Computed values

Compound & Symmetry & Method & Bulk modulus [GPa] \\
\hline
Ca3SiO5 & P63mc & r2SCAN & 105 \\
BaGe3 & I4/mmm & r2SCAN & 47 \\
Fe5Co2 & I4/mmm, no. 139 & r2SCAN & 195 \\
TaReSi & Ima2, no. 46 & r2SCAN & 274 \\
AgCu2SbSe4 & I-42m, no. 121 & r2SCAN+rVV10 & 61 \\
NbPd6Te & P4/mmm, no. 123 & r2SCAN & 156 \\
Sr2NdMn3O9 & C2/c & r2SCAN & 184 \\
Ba2Ca2Sb2S & I4/mmm, no. 139 & r2SCAN+rVV10 & 39 \\